Computed values

[r2SCAN] Pt₂Si/Si(100) contact, with interfacial Al: areal energy density of the interface = 0.49 J m-2